DFT results

crystal, functional, result
cubic iridium(111) with a cubic ScPd3(111) overlayer, r2SCAN+rVV10, work of separation 4.60 J/m²; shortest distance across 2.76 Å; contact potential -1.06 eV
orthorhombic tantalum(V) nitride (001) with a trigonal neodymium oxysulfide (0001) overlayer, r2SCAN+rVV10, work of separation 1.68 J/m²; shortest distance across 2.02 Å; interface dipole -0.0992 eV
orthorhombic ditungsten carbide (010) with an orthorhombic Pd3S(001) overlayer, r2SCAN+rVV10, work of separation 4.15 J/m²; shortest distance across 2.06 Å; contact potential 0.24 eV
"tetragonal copper indium diselenide (110) with a chalcopyrite copper aluminum ditelluride (110) overlayer, fit 3", r2SCAN+rVV10, work of separation 0.34 J/m²; shortest distance across 2.33 Å; interface dipole -0.14 eV